When Sn2Cd2SSe3 (R3m) (on the lattice of Sn2Ge2SSe3) is calculated with MACE-MPA-0 (machine-learned potential), the lowest optical phonon at the zone centre (negative if imaginary) is 12.66 cm⁻¹.

We ran r²SCAN on Na3PuO4(O2) (P21/c) and found that its nearest neighbours (O–O) is 1.46 Å, its nearest neighbours (Pu–O) is 1.86 Å and its nearest neighbours (Na–O) is 2.32 Å.

Measurements on undoped In2Te3 (α, F-43m) find a band gap of 1.1 eV (298 K). We ran vdW-DF3-opt1 on a gallium substitutional on indium in In2Te3 (I41md) (on 1 of 12 sublattice sites) and found that its computed widest gap near the Fermi level is 1.140 eV and its computed gap between filled and empty levels is 1.140 eV.

We ran r²SCAN with HSE06 band edges on a chlorine substitutional on oxygen in baddeleyite (ZrO2) (4e position (0.43, 0.17, 0.66), grown under conditions most conducive to this defect) (remark: further charges may be stable) and found that its formation energy with Fermi level at valence band top (charge +1) is -1.96 eV, its formation energy with Fermi level at valence band top (charge 0) is 2.85 eV and its formation energy with Fermi level at valence band top (charge -1) is 8.05 eV.

We ran r²SCAN+rVV10 on amorphous Al68Ba32 oxide (remark: a learned potential made the glass) and found that its electronic dielectric constant is 2.88 and its static dielectric constant is 11.7.

We ran r²SCAN+U+rVV10 on KPbVBr6 (P-31c) and found that its computed band gap is 1.16 eV.

We ran HSE06 + spin-orbit coupling on holes in Ba2HfS4 (I4/mmm) and found that its Seebeck coefficient at 300 K (doping 1e+18 per cm³) is 595 μV/K, its Seebeck coefficient at 300 K (doping 1e+19 per cm³) is 398 μV/K, its Seebeck coefficient at 300 K (doping 1e+20 per cm³) is 215 μV/K and its Seebeck coefficient at 300 K (doping 1e+21 per cm³) is 100 μV/K.

We ran r²SCAN on Na2Mn2TiSe6 (C2/m) and found that its computed least direct gap is 0.49 eV.

When Ba2CuPd3Zn4 (C222) (under uniaxial strain of -1% in the [100] direction) is calculated with r²SCAN, the volume is 20.8 Å³ per atom.

When Pb3SnS4 (Pm-3m) is calculated with PET-MAD-S 1.6 (machine-learned potential), the bulk modulus is 57 GPa.

When Mg4CdIn3 (P4/mmm) is calculated with r²SCAN, the colour CIELAB (L*) is 94, the colour CIELAB (a*) is -1, the colour CIELAB (b*) is 2 and the colour CIELAB (C*) is 3.

When Hf6NiSi2 (P-62m) is calculated with r²SCAN, the absorption of a small sphere in water (400 to 700 nm) is 14 μm²/μm³ and the absorption of a small sphere in water (700 to 1350 nm) is 5.0 μm²/μm³.

We ran r²SCAN on β-DyAl3 (R-3m) and found that its mean interband ε2 from 800 to 2500 nm is 41.

When HfTi7O16 (P1) (under uniaxial strain of -2% in the [001] direction) is calculated with GGA-PBEsol, the mean electron mass is 1.31 electron masses.

When P-1 In4Sn3O12(001) on Fm-3m Na2Se(111) is calculated with r²SCAN+rVV10, the work of separation is 1.04 J/m², the shortest distance across is 2.17 Å and the interface dipole is 2.34 eV.

When a magnesium substitutional on indium in CaInF5 (C2/c) is calculated with r²SCAN with HSE06 band edges (remark: further charges may be stable), the unpaired electrons (charge 0) is 1 and the unpaired electrons (charge -1) is 0.00.

When Pb2(BO3)F (P63/m) (temp. 300 K) is calculated with r²SCAN, the frequency below which heat is carried (50%) is 24 cm-1 and the frequency below which heat is carried (90%) is 135 cm-1.

When BaMgIrIn2 (P4/mmm) is calculated with r²SCAN, the site moments (Ba) is 0.12 μB and the site moments (Ir) is 0.16 μB.

We ran r²SCAN on Cs2Hg3Sn2 (P-43m) and found that its energy of formation is -0.19 eV per atom.

We ran r²SCAN+rVV10 on C4N5S3 (P-1) (at 3 gigapascals) and found that its density of states within about 0.4 eV of the Fermi level is 0.149 states/eV per atom.

We ran HSE on C3H16N6O2S3 (C2/c) and found that its computed least direct gap is 4.91 eV and its computed band gap with spin-orbit coupling is 4.85 eV.

We ran r²SCAN on ScTa2NbC4 (P2/m) and found that its states at the Fermi level is 0.27 per eV per atom.

When Nb6Mo (C2/m) is calculated with r²SCAN, the mean Bader basin volume (Nb) is 17.4 Å³ and the mean Bader basin volume (Mo) is 19.1 Å³.

When Y4Ge3S12 (R3c) is calculated with r²SCAN, the mean electron mass is 3.60 electron masses.

We ran r²SCAN+U on Sr2Fe2(PO4)3F2 (P-1) and found that its electron mass (at 5° from b) is 1.9 m_e and its electron mass (at 7° from a) is 21 m_e.

We ran r²SCAN on KMnCrSe3 (P21/m) and found that its field gradient Vzz (K) is -0.99 ×10²¹ V/m², its field gradient's asymmetry (K) is 0.39, its quadrupole coupling size (K) is 1.44 MHz, its highest NQR line (K) is 0.738 MHz, its field gradient Vzz (Mn) is -2.72 ×10²¹ V/m² and its field gradient's asymmetry (Mn) is 0.07.

We ran r²SCAN+rVV10 on Rb2LiGeI5 (Cmc21) and found that its quadrupole coupling size (Ge) is 20.2 MHz and its highest NQR line (Ge) is 3.36 MHz.

When a (011)-oriented surface of Mo2CoB2 (Immm) (spin-paired calculation) is calculated with r²SCAN, the work function is 4.39 eV.

When a (11-22)-oriented surface of ScHf (P-6m2) is calculated with r²SCAN, the work function is 3.36 eV.

We ran r²SCAN on CaY2Se4 (P2/m) and found that its r2SCAN gap without the coupling is 1.49 eV.

When LaMg11Rh (C2/m) is calculated with r²SCAN, the permittivity at 633 nm (ε1) is -15 and the permittivity at 633 nm (ε2) is 18.

We ran r²SCAN + spin-orbit coupling on GaTaO4 (C2/m) and found that its valence spin splitting is 0.00 meV, its valence spin splitting coefficient α is 0.00 eV Å, its conduction spin splitting is 0.00 meV and its conduction spin splitting coefficient α is 0.00 eV Å.